First-principles data

* Ta3AlC2(0001) (P63/mmc) on Rb2HgO2(001) (I4/mmm): r²SCAN+rVV10 closest atomic contact across the interface 4.05 Å, dipole potential step across the interface 2.12 eV